Calculated properties

Calculations on an intermetallic Y2RuNi(110) slab (P4/mmm) (4.7 Å thick film) with LDA (remark: doubtful: it includes the strain energy of another functional's geometry) yield a specific surface energy of 1.60 J/m².

Calculations on Zr2MoGe6 (zirconium molybdenum germanide) (C222) with r²SCAN yield a calculated E_gap of 0.00 eV.

Calculations on intermetallic Y5Al3 (P63/mcm) with r²SCAN yield an occupation n_4d per Y atom of 1.9, a normalized first moment of the occupied Y 4d projected density of states about EF of -1.16 eV, an occupation n_3p per Al atom of 2.5 and a normalized first moment of the occupied Al 3p projected density of states about EF of -1.20 eV.

Calculations on BaDy2CuO5 (barium dysprosium copper oxide) (Pnma) with RPBE yield a ΔEf of -2.52 eV/atom.

With r²SCAN, we obtain for Co4Al5Si (C2/m) a net magnetization of 0.00 μB per atom.

Calculations on Cu2In (Fd-3m) with LDA yield a mean atomic volume of 14.1 A^3/atom.

With HSE06+SOC, we obtain for valence-band holes in O2Te (C2/c) a Seebeck coefficient at 600 K and a carrier concentration of 1e+18 cm⁻³ of 612 uV/K, a Seebeck coefficient at 600 K and a carrier concentration of 1e+19 cm⁻³ of 415 uV/K, a Seebeck coefficient at 600 K and a carrier concentration of 1e+20 cm⁻³ of 225 uV/K and a Seebeck coefficient at 600 K and a carrier concentration of 1e+21 cm⁻³ of 82 uV/K.

Calculations on intermetallic Ti3Zn2Cd (Cmmm) (fixed Ti3Zn2Ga cell) with MACE-MPA-0 (machine-learned potential) yield a softest optical mode frequency at q = 0 (negative if unstable) of 127.6 1/cm.

With r²SCAN, we obtain for Zr2S (zirconium sulfide) (P63/mmc) (under uniaxial strain of +1.5% in the [0001] direction) a mean atomic volume of 20.6 A^3/atom.

Calculations on Sr6UO8 (strontium uranium oxide) (Fm-3m) with r2SCAN+U yield a mean Sr Bader volume of 17.7 Å3, a mean U Bader volume of 16.8 Å3 and a mean O Bader volume of 18.3 Å3.

Calculations on a random solid solution of Zn0.889Mg0.111Se (F-43m) with r2SCAN+rVV10 yield a mean atomic volume of 22.8 A^3/atom.

With r²SCAN, we obtain for intermetallic CoAl3 (C2/m) a C44 of 95.0 GPa, a C55 of 90.8 GPa, a C66 of 86.9 GPa, a C15 of -19.8 GPa, a C25 of -13.8 GPa and a C35 of -6.8 GPa.